Calculated properties

[r²SCAN+U] Tl2CoMnO6 in R3: unit cell volume (hexagonal axes) = 339.9 Å³, number of atoms in the cell = 30
[DFT (PBEsol)] ordered Mg0.25Hg0.75Te in P-4m2, tetragonal: cell volume V (8 atoms) = 274.5 Å³, volume per atom = 34.31 Å³
[DFT (PBEsol)] Au2Rh2Ge2Se5S3 in Cm: unit-cell volume = 561.6 Å³, number of atoms in the cell = 28, volume per atom = 20.06 Å³
[PET-MAD-S 1.6 (machine-learned potential)] SnCuAg in F-43m, cubic: cell volume = 230.5 Å³, number of atoms in the cell = 12
[r2SCAN meta-GGA] Sr2PtGeO6 in Fm-3m: conventional cell volume = 470.8 Å³, number of formula units Z = 4
[HSE06 hybrid DFT] Rb4K4Ag4As3P in Cm: cell volume V (32 atoms) = 1013 Å³
[r2SCAN meta-GGA] RhMg8Ge2 in C2/m, monoclinic: unit-cell volume = 426.6 Å³, number of atoms in the cell = 22
[r2SCAN meta-GGA] In2Cu4TiSc in I4mm, tetragonal: cell volume (Z = 4) = 512.4 Å³